* TlCd(NO2)3 in R3: r2SCAN meta-GGA electrons per atom (filled shells, N 2p) 2.6, band centre from the valence band top (filled shells, N 2p) -6.68 eV, electrons per atom (filled shells, O 2p) 4.5, band centre from the valence band top (filled shells, O 2p) -4.29 eV
* Fe₃MnTe₄ in Cm, monoclinic: r2SCAN meta-GGA electrons per atom (filled shells, Te 5p) 4.7, band centre from the valence band top (filled shells, Te 5p) -3.08 eV
* AgRb₃S₂ in R3̄c, rhombohedral: r2SCAN+rVV10 electrons per atom (filled shells, Rb 4p) 6.0, band centre from the valence band top (filled shells, Rb 4p) -10.53 eV, electrons per atom (filled shells, Ag 4d) 9.8, band centre from the valence band top (filled shells, Ag 4d) -3.35 eV, electrons per atom (filled shells, S 3p) 5.3, band centre from the valence band top (filled shells, S 3p) -0.80 eV
* calcite-type iron borate: r2SCAN+U electrons per atom (filled shells, Fe 3d) 5.6, band centre from the valence band top (filled shells, Fe 3d) -5.83 eV, electrons per atom (filled shells, B 2p) 1.0, band centre from the valence band top (filled shells, B 2p) -4.89 eV, electrons per atom (filled shells, O 2p) 5.0, band centre from the valence band top (filled shells, O 2p) -3.23 eV
* Se₃Ti₂ in C2/m, monoclinic: r2SCAN meta-GGA electrons per atom (filled shells, Ti 3d) 2.8, band centre from the Fermi level (filled shells, Ti 3d) -2.73 eV, electrons per atom (filled shells, Se 4p) 4.6, band centre from the Fermi level (filled shells, Se 4p) -3.85 eV
* AuSbTe in C2/c, monoclinic: r2SCAN+rVV10 electrons per atom (filled shells, Au 5d) 9.6, band centre from the valence band top (filled shells, Au 5d) -4.68 eV, electrons per atom (filled shells, Sb 5s) 1.8, band centre from the valence band top (filled shells, Sb 5s) -9.01 eV, electrons per atom (filled shells, Sb 5p) 3.2, band centre from the valence band top (filled shells, Sb 5p) -3.25 eV
* LaNi₄Sb₂ in P4₂/mnm, tetragonal: r2SCAN meta-GGA electrons per atom (filled shells, La 5d) 2.5, band centre from the Fermi level (filled shells, La 5d) -2.92 eV, electrons per atom (filled shells, La 4f) 0.2, band centre from the Fermi level (filled shells, La 4f) -1.90 eV, electrons per atom (filled shells, Ni 3d) 8.9, band centre from the Fermi level (filled shells, Ni 3d) -1.64 eV
* Ag₂Sc₃Zn₇ in R3̄m, rhombohedral: r2SCAN meta-GGA electrons per atom (filled shells, Sc 3d) 2.1, band centre from the Fermi level (filled shells, Sc 3d) -1.51 eV, electrons per atom (filled shells, Ag 4d) 9.8, band centre from the Fermi level (filled shells, Ag 4d) -5.35 eV, electrons per atom (filled shells, Zn 3d) 10, band centre from the Fermi level (filled shells, Zn 3d) -7.52 eV
* AlNiTiZn in F4̄3m, cubic: r2SCAN meta-GGA electrons per atom (filled shells, Ti 3d) 3.2, band centre from the Fermi level (filled shells, Ti 3d) -2.42 eV, electrons per atom (filled shells, Ni 3d) 8.9, band centre from the Fermi level (filled shells, Ni 3d) -2.53 eV, electrons per atom (filled shells, Zn 3d) 9.9, band centre from the Fermi level (filled shells, Zn 3d) -8.30 eV
* H₂Li₂MnO₁₀P₂V in P1̄, triclinic: r2SCAN+U electrons per atom (filled shells, P 3p) 1.0, band centre from the valence band top (filled shells, P 3p) -6.51 eV, electrons per atom (filled shells, O 2p) 5.1, band centre from the valence band top (filled shells, O 2p) -4.32 eV
* Bi6TeO12 in R-3: r2SCAN meta-GGA electrons per atom (filled shells, Te 5p) 1.3, band centre from the valence band top (filled shells, Te 5p) -5.34 eV, electrons per atom (filled shells, O 2p) 5.0, band centre from the valence band top (filled shells, O 2p) -2.40 eV
* N₄Sr₃W in C2/c, monoclinic: r2SCAN meta-GGA electrons per atom (filled shells, W 5d) 3.6, band centre from the valence band top (filled shells, W 5d) -2.97 eV, electrons per atom (filled shells, N 2p) 4.4, band centre from the valence band top (filled shells, N 2p) -1.57 eV